DFT results

We ran r²SCAN+rVV10 on Y8SiAs3Te4 (R-3m) (remark: metallic, and in good metals electrons carry most of the heat) and found that its Pugh's ductility index (B/G) is 1.55, its longitudinal sound velocity is 4.88 km/s, its transverse sound velocity is 2.88 km/s, its mean acoustic wave velocity is 3.19 km/s, its Debye temperature is 317 K and its minimum lattice thermal conductivity κ_min is 0.66 W m⁻¹ K⁻¹.
When MgAl5 (P1, No. 1) is calculated with r²SCAN, the magnesium electric field gradient (V_zz) is 0.05 ×10²¹ V/m², the asymmetry parameter η of the Mg EFG tensor is 0.72, the absolute value of the nuclear quadrupole coupling constant of magnesium is 0.235 MHz and the highest ν_NQR(Mg) is 0.065 MHz.